Computed values

When monoclinic Au5Pd5Ni2 (C2/m) is calculated with DFT (r2SCAN), the plasma frequency ω_p is 4.99 eV, the root-mean-square Fermi velocity is 4.96 ×10⁵ m/s, the bulk resistivity × electron mean free path is 12.7 ×10⁻¹⁶ Ω m², the smallest intraband plasma frequency is 4.45 eV, the highest plasma frequency ω_p in any direction is 5.45 eV and the best-axis ρλ is 10.6 ×10⁻¹⁶ Ω m².
When orthorhombic ScAsSe(0 0 1) (Pnma) (outermost layer Sc, subsurface Se, from the bulk band edges) is calculated with DFT (r2SCAN), the surface electron affinity (EA) is 4.9 eV.
We ran r2SCAN+rVV10 on orthorhombic Rb8Sb2S (Immm) and found that its volume per atom is 42 Å³/atom.
We ran DFT (r2SCAN) on Na2AuF6 (P21/c) and found that its Au spin moment magnitude (with SOC) is 0.39 Bohr magnetons and its total spin moment M_spin with spin–orbit coupling (SOC) is 0.99 μB per formula unit.
We ran r2SCAN+rVV10 on monoclinic Ir2Y5O12 (C2/m) and found that its D_calc is 6.80 g/cm^3, its energy above the convex hull of competing phases is 13 meV/atom and its cohesive energy per atom is 6.66 eV/atom.
When a neutral Mn-site vacancy (v_Mn) in tetragonal Ir2MnV (P4/mmm) (32-atom cell) is calculated with r2SCAN+rVV10 (remark: doubtful: the cell, or its vacuum, may be too small for this result), the largest single-site spin moment (m_max) is 3.444 Bohr magnetons.
When trigonal GaNiKF6 (P312) is calculated with r2SCAN+U, the bulk modulus K is 43 GPa.
We ran DFT (r2SCAN) on PdCoO2 on 6H-SiC(0001) and found that its specific interfacial energy is -4.78 J m⁻².
We ran DFT (r2SCAN) on the (201) surface of LaCu3Al2 (Cmmm) and found that its surface energy γ is 1.4 J m⁻².
We ran DFT (r2SCAN) on rhombohedral Rh3NiSc2 (R-3m) and found that its volume-normalised absorption cross-section of a small spherical particle in water over 400–700 nm is 12 μm²/μm³ and its volume-normalised absorption cross-section of a small spherical particle in water over 700–1350 nm is 3.4 μm²/μm³.
When trigonal Ni2ZrLaP2 (P-3m1) is calculated with DFT (r2SCAN), the 5d-projected local density of states at the Fermi level per eV per lanthanum atom is 1.13, the 4f-projected local density of states at the Fermi level per eV per lanthanum atom is 0.079, the 4d-projected local density of states at the Fermi level per eV per zirconium atom is 1.12, the 3d-projected local density of states at the Fermi level per eV per nickel atom is 0.41 and the 3p-projected local density of states at the Fermi level per eV per phosphorus atom is 0.14.
We ran OFR2 on TaSi (Pnma) (+1% uniaxial strain along [001], other dimensions held) and found that its calculated band gap E_g is 0.0 eV.
When Mg3La (Fm-3m) is calculated with HISS, the N(E) within ~0.2 eV of E_F is 0.384 states/eV per atom and the ⟨v_F⟩ is 7.294 10⁵ m/s.
When trigonal CeK3Sb2O6 (P-3m1) is calculated with r2SCAN+U, the Ce spin moment magnitude (with SOC) is 0.93 Bohr magnetons and the total spin moment M_spin with spin–orbit coupling (SOC) is 0.99 μB per formula unit.
We ran r2SCAN+rVV10 on tetragonal Bi2Sc2Ba2S (I4/mmm) and found that its g(E_F) is 0.92 per eV per atom.
When SrCaSi(001)/Bi2Se3O10(100) is calculated with r2SCAN+rVV10, the work of separation W_sep is 0.91 J m⁻², the minimum interfacial distance is 2.33 Å and the interface dipole is -2.16 eV.
When amorphous Hf68Si32 oxide is calculated with r2SCAN+rVV10 (remark: a learned potential made the glass; this method failed its lab check; its conductivities tend to be low), the κ_AF(100 K) is 0.350 W/(m K), the κ_AF(150 K) is 0.474 W/(m K), the κ_AF(200 K) is 0.567 W/(m K), the κ_AF(250 K) is 0.636 W/(m K), the κ_AF(400 K) is 0.754 W/(m K) and the κ_AF(500 K) is 0.793 W/(m K).
When hexagonal GaRuZr (P-62m) is calculated with DFT (PBEsol), the formation enthalpy is -0.7 eV/atom.
We ran r2SCAN and r2SCAN+rVV10 on triclinic Ba2SeS6 (P-1) and found that its optical dielectric constant is 5.59, its ionic dielectric constant is 6.00, its optical refractive index is 2.36, its birefringence is 0.461, its reflectance R (hν < E_g) is 0.164 and its electronic polarizability α_e is 35.8 Å³ per formula unit.
We ran r2SCAN+SOC on monoclinic C10H6N2S3 (P2_1) and found that its VB spin splitting is 0.00 meV and its conduction-band spin splitting is 2 meV.
When Nd5Si3C (P63/mcm) is calculated with DFT (r2SCAN), the mean imaginary dielectric constant ε₂ due to interband transitions at wavelengths of 800 to 2500 nm is 23.
We ran WC on orthorhombic YGeBi (Cmcm) and found that its N(E) within ~0.2 eV of E_F is 0.377 states/eV per atom.
When LiTl3Cl6 (P21/c) is calculated with r2SCAN+rVV10 shifted to the HSE06 gap, the refractive index along the b axis at 589 nm is 2.12, the refractive index for 589 nm light polarised at an angle of 24° to the a-axis is 2.12 and the RI at 589 nm (10° from the c axis) is 2.13.
We ran DFT (r2SCAN) on orthorhombic ZrMgSr2S5 (Cmc2_1) and found that its pressure derivative of the band gap is -89.2 meV/GPa, its calculated band gap volume deformation potential is 3.30 eV, its calculated rate of change of the minimum vertical gap with the natural logarithm of volume is 2.93 eV and its K is 37.0 GPa.
When YLuO3 (R-3c) is calculated with SevenNet-l3i5+D3(BJ) (machine-learned potential) (remark: without LO-TO splitting), the highest phonon wavenumber at q = 0 (without LO–TO splitting) is 659 cm^-1.
When MnCo4Si3 (P4/mmm) is calculated with DFT (r2SCAN), the volume per atom is 11 Å³/atom.
We ran HSE06 on a learned potential's paths on O vacancy diffusion in high-pressure δ-V2O5 (ion charge: -2, path: the easiest) and found that its migration barrier E_m is 0.72 eV.
We ran DFT (PBEsol) on a Ca atom occupying a Pb lattice site (Ca_Pb) (site 2 of 2) in orthorhombic Pb3O4 (Pbam) (1 in 12) and found that its substitution energy E_sub is -3.6 eV.
We ran revPBE on monoclinic CdBi2S4 (C2/m) and found that its volume per atom is 27 Å³/atom.
When trigonal Zn2MgP2 (P-3m1) (at 300 K) is calculated with DFT (r2SCAN), the frequency ω at which the normalized cumulative κ_L reaches 50% is 64 cm^-1 and the frequency ω at which the normalized cumulative κ_L reaches 90% is 128 cm^-1.
We ran DFT (r2SCAN) on rhombohedral TaScMg2O6(11-20) (R3) (outermost layer O, subsurface O and O, from the bulk band edges) and found that its valence band maximum below the vacuum level is 7.5 eV.
When hexagonal Ga3RuMg2 (P6_3/mmc) is calculated with DFT (r2SCAN), the g(E_F) is 0.49 per eV per atom.